{"compound": "Zn₂TeSe", "space_group": "I4̄2d", "method": "full matrix elements in PBEsol, on HSE06's bands", "electron mobility from full matrix elements [cm²/(V s)]": 1000, "hole mobility from full matrix elements [cm²/(V s)]": 95}
{"compound": "spinel CdIn₂O₄", "space_group": "Fd3̄m", "method": "full matrix elements in PBEsol, on HSE06's bands", "electron mobility from full matrix elements [cm²/(V s)]": 380}